Q: What does PET-MAD-S 1.6 (machine-learned potential) give for MgSnPAs (space group I2<sub>1</sub>2<sub>1</sub>2<sub>1</sub>)?
A: The cell volume (16 atoms) is 423.4 Å³ and the volume per atom is 26.46 Å³.

Q: What does MACE-MPA-0 (machine-learned potential) give for ordered LaB<sub>2</sub>O<sub>4</sub>Br<sub>0.5</sub>Cl<sub>0.5</sub> (space group P1)?
A: The cell volume (16 atoms) is 228.6 Å³ and the volume per atom is 14.29 Å³.

Q: What does r2SCAN+rVV10 give for KPbTbBr<sub>6</sub> (space group P-31c)?
A: The cell volume (18 atoms) is 660.4 Å³.

Q: What does GGA-PBEsol give for TaIrCuAl<sub>5</sub> (space group P3m1)?
A: The cell volume is 124.0 Å³ and the number of atoms in the cell is 8.

Q: What does r2SCAN+rVV10 give for IrTl2NaCl6 (space group Fm-3m)?
A: The cell volume is 988.8 Å³, the number of formula units Z is 4 and the volume per atom is 24.72 Å³.

Task: estimate the GGA-PBEsol result for Cu<sub>6</sub>BiSbTe<sub>8</sub> (space group Amm2).
Answer: cell volume (32 atoms) 878.7 Å³

Q: What does r²SCAN give for La<sub>2</sub>O<sub>2</sub>(CN<sub>2</sub>) (space group P-3m1)?
A: The cell volume (Z = 1) is 116.4 Å³ and the volume per atom is 16.63 Å³.

Task: estimate the revTPSS result for Sc<sub>8</sub>FeCu<sub>2</sub> (space group C2/m).
Answer: cell volume (22 atoms) 428.6 Å³

Task: estimate the vdW-DF-cx result for Nb<sub>2</sub>Ti<sub>3</sub>Mo<sub>4</sub> (space group P-3m1).
Answer: cell volume 144.3 Å³ and number of formula units Z 1

Task: estimate the r²SCAN result for Co<sub>2</sub>NbGe<sub>2</sub> (space group I4/mmm).
Answer: cell volume 136.9 Å³ and number of formula units Z 2

Q: What does r2SCAN+rVV10 give for Cr<sub>3</sub>RuCN<sub>3</sub> (space group P3m1)?
A: The cell volume is 67.82 Å³ and the number of atoms in the cell is 8.

Task: estimate the PBE+D3(BJ) result for Al<sub>2</sub>Se<sub>2</sub>ClBr (space group Pmm2).
Answer: cell volume 135.3 Å³ and number of formula units Z 1

Task: estimate the HSE06+D3 result for AgZnAuSiTe<sub>4</sub> (space group I-4).
Answer: cell volume (16 atoms) 450.1 Å³ and volume per atom 28.13 Å³

Q: What does rev-vdW-DF2 give for ZnGe<sub>2</sub>SnO<sub>5</sub> (space group P3m1)?
A: The cell volume (9 atoms) is 134.5 Å³ and the volume per atom is 14.94 Å³.

Q: What does GGA-PBE give for LiNiO<sub>2</sub> (space group I4<sub>1</sub>/amd)?
A: The cell volume is 275.6 Å³ and the number of formula units Z is 8.

Task: estimate the r²SCAN result for β-OsP<sub>4</sub>.
Answer: cell volume 235.0 Å³, number of atoms in the cell 15 and volume per atom 15.67 Å³